First-principles data

When ScNi₃Zn₉ (C2/m) is calculated with r²SCAN, the Sc 3d partial density of states at the Fermi level per eV per Sc atom is 1.26, the Ni 3d partial density of states at the Fermi level per eV per Ni atom is 0.43 and the Zn 3d partial density of states at the Fermi level per eV per Zn atom is 0.009.